1. C6H12CaCoO12 (C2/c): r2SCAN+U+rVV10 average Bader charge of Ca 1.66 e, average Bader charge of Co 1.50 e, average Bader charge of H 0.45 e, average Bader charge of C 1.12 e, average Bader charge of O -1.28 e
2. PdAl2 (I4/mmm): DFT (r2SCAN) average Bader charge of Pd -2.19 e, average Bader charge of Al 1.10 e
3. La2Ir2Zn (C2/c): DFT (r2SCAN) average Bader charge of La 1.39 e, average Bader charge of Ir -1.38 e, average Bader charge of Zn -0.02 e
4. Sr2MnAlTe5 (Cmc21): r2SCAN+rVV10 average Bader charge of Sr 1.48 e, average Bader charge of Mn 0.98 e, average Bader charge of Al 2.00 e, average Bader charge of Te -1.19 e